Simulation summary

compound & symmetry & method & result \\
\hline
Zr$_4$N$_3$ & No. 139 & PET-MAD-S 1.6 (machine-learned potential) & unit cell volume 194.6 Å³; number of atoms in the cell 14 \\
Nb7Co6 & R-3m & PBEsol & unit cell volume (hexagonal axes, 39 atoms) 538.4 Å³ \\
L11 PtCu & R-3m & r2SCAN & unit cell volume (hexagonal axes, 6 atoms) 81.86 Å³; volume per atom 13.64 Å³ \\
CaGaGe & No. 62 & r2SCAN & unit-cell volume 259.7 Å³; number of formula units Z 4 \\
Cs$_2$CuNbSe$_4$ & No. 70 & optB86b-vdW & unit cell volume (Z = 8) 2099 Å³ \\
Y$_6$Ga$_2$N & No. 225 & r2SCAN & cell volume 862.2 Å³; number of formula units Z 4; volume per atom 23.95 Å³ \\
PbSnAsBi & No. 160 & revPBE & unit cell volume (hexagonal axes, 12 atoms) 452.5 Å³; volume per atom 37.71 Å³ \\
HfMo2O8 & P-3m1 & r2SCAN+rVV10 & unit-cell volume 168.6 Å³; number of formula units Z 1; volume per atom 15.33 Å³ \\
ordered Mg$_{0.75}$Zn$_{0.25}$Se & No. 8 & LDA & cell volume V 397.5 Å³; number of atoms in the cell 16 \\
LaFeGa$_3$ & No. 194 & PBE & unit cell volume (Z = 2) 191.9 Å³ \\
O3-KCrS$_2$ & - & r2SCAN+rVV10 & unit cell volume (hexagonal axes) 241.4 Å³; number of formula units Z 3 \\
dwornikite (NiSO$_4$·H$_2$O) & - & r2SCAN & volume of the unit cell (36 atoms) 341.6 Å³ \\